First-principles data

LaS₆Y₃ in P2₁/m
functional: G0W0@r2SCAN
G0W0 Fermi surface complexity factor for holes: 1.4
m_h* (G0W0, lightest direction): 0.34 m0
hole mass m_h at the G_0W_0 level (max. over directions): 1.76 m0
assured hole Fermi-surface complexity factor N_v*K* at the G₀W₀ level: 1.4
assured hole density-of-states effective mass (G0W0): 0.90 m0